Calculated properties

La₂Ni₄RhGe₃ in P4̄m2 | r²SCAN | unscreened free-carrier plasma energy ħω_p: 3.74 eV | minimum Drude plasma frequency over polarization directions: 2.15 eV | lowest plasmon energy ħω_pl: 14.49 eV | plasmonic quality factor −ε1/ε2 at 633 nm: 0.30 | opaque-surface solar absorptance α_sol: 42 % | daylight transmittance of a 10 nm film: 33 %
Ba₂RhBiN in P4/mmm | r2SCAN+rVV10 | unscreened free-carrier plasma energy ħω_p: 4.14 eV | minimum Drude plasma frequency over polarization directions: 1.84 eV | lowest plasmon energy ħω_pl: 6.97 eV | opaque-surface solar absorptance α_sol: 53 % | hyperbolic bandwidth: 1.11 eV
MgNi2RhC in P4/mmm | r²SCAN | unscreened free-carrier plasma energy ħω_p: 3.57 eV | minimum Drude plasma frequency over polarization directions: 3.43 eV | lowest plasmon energy ħω_pl: 7.86 eV | plasmonic quality factor −ε1/ε2 at 633 nm: 0.07 | opaque-surface solar absorptance α_sol: 45 % | daylight transmittance of a 10 nm film: 29 %
CaMnCuAs₂ in I4̄m2 | r²SCAN | unscreened free-carrier plasma energy ħω_p: 3.52 eV | lowest plasmon energy ħω_pl: 15.48 eV | opaque-surface solar absorptance α_sol: 59 % | daylight transmittance of a 10 nm film: 46 % | hyperbolic bandwidth: 0.00 eV | average interband ε₂ between 800 and 2500 nm: 14